Simulation summary

r2SCAN meta-GGA run on Pd5AuAs2 (space group Immm) finished: elastic modulus c44 = 53.1 GPa, elastic modulus c55 = 12.7 GPa, elastic modulus c66 = 50.4 GPa
r2SCAN+U run on BaAg2MnV2O8 (space group P-3) finished: elastic modulus c11 = 146 GPa, elastic modulus c12 = 85.7 GPa, elastic modulus c13 = 59.2 GPa, elastic modulus c33 = 110 GPa, elastic modulus c44 = 29.4 GPa, elastic modulus c14 = -6.4 GPa
r2SCAN meta-GGA run on Cu4GaAl (space group C2/m) finished: elastic modulus c44 = 98.8 GPa, elastic modulus c55 = 59.8 GPa, elastic modulus c66 = 99.8 GPa, elastic modulus c15 = 5.2 GPa, elastic modulus c25 = -2.5 GPa, elastic modulus c35 = 1.9 GPa
r2SCAN+rVV10 run on CuNiS4 (space group C2/c) finished: elastic modulus c46 = -3.2 GPa
r2SCAN meta-GGA run on Ca2LaZn2 (space group Cmcm) finished: elastic modulus c11 = 53.0 GPa, elastic modulus c12 = 16.5 GPa, elastic modulus c13 = 19.4 GPa, elastic modulus c22 = 47.0 GPa, elastic modulus c23 = 25.7 GPa, elastic modulus c33 = 56.4 GPa
r2SCAN meta-GGA run on Er2Al3Ge4 (space group Cmce) finished: elastic modulus c11 = 111 GPa, elastic modulus c12 = 48.9 GPa, elastic modulus c13 = 61.9 GPa, elastic modulus c22 = 164 GPa, elastic modulus c23 = 66.7 GPa, elastic modulus c33 = 140 GPa
r2SCAN meta-GGA run on Co3InSnS2 (space group R-3m) finished: elastic modulus c11 = 230 GPa, elastic modulus c12 = 69.7 GPa, elastic modulus c13 = 61.3 GPa, elastic modulus c33 = 183 GPa, elastic modulus c44 = 68.4 GPa, elastic modulus c14 = -15.0 GPa
r2SCAN+U run on Ba2MnV2O8(OH) (space group P21/m) finished: elastic modulus c46 = 0.9 GPa
r2SCAN+rVV10 run on C8H5BrO4 (space group P-1) finished: elastic modulus c44 = 15.3 GPa, elastic modulus c55 = 22.8 GPa, elastic modulus c66 = 11.4 GPa, elastic modulus c14 = 8.0 GPa, elastic modulus c15 = 18.0 GPa, elastic modulus c16 = 4.9 GPa
r2SCAN meta-GGA run on Ta4MoAs4 (space group I4/m) finished: elastic modulus c16 = 12.9 GPa
r2SCAN meta-GGA run on HgBeSe2 (space group Pna21) finished: elastic modulus c11 = 97.4 GPa, elastic modulus c12 = 47.1 GPa, elastic modulus c13 = 34.6 GPa, elastic modulus c22 = 106 GPa, elastic modulus c23 = 39.3 GPa, elastic modulus c33 = 127 GPa
r2SCAN meta-GGA run on CaSc2Au4Al (space group R-3m) finished: elastic modulus c11 = 158 GPa, elastic modulus c12 = 66.8 GPa, elastic modulus c13 = 50.5 GPa, elastic modulus c33 = 68.5 GPa, elastic modulus c44 = 22.3 GPa, elastic modulus c14 = -6.8 GPa
r2SCAN+rVV10 run on In3SbTe6 (space group P21/m) finished: elastic modulus c11 = 46.2 GPa, elastic modulus c12 = 13.2 GPa, elastic modulus c13 = 11.1 GPa, elastic modulus c22 = 82.5 GPa, elastic modulus c23 = 18.3 GPa, elastic modulus c33 = 30.3 GPa
r2SCAN+rVV10 run on LaTe3 (space group Cmcm) finished: elastic modulus c11 = 99.5 GPa, elastic modulus c12 = 13.4 GPa, elastic modulus c13 = 58.0 GPa, elastic modulus c22 = 52.2 GPa, elastic modulus c23 = 13.8 GPa, elastic modulus c33 = 98.4 GPa
r2SCAN+U run on Y2MoO5 (space group Pnma) finished: elastic modulus c44 = 115 GPa, elastic modulus c55 = 102 GPa, elastic modulus c66 = 109 GPa
r2SCAN+rVV10 run on Sr2CaSnSe4 (space group P2/m) finished: elastic modulus c46 = 14.5 GPa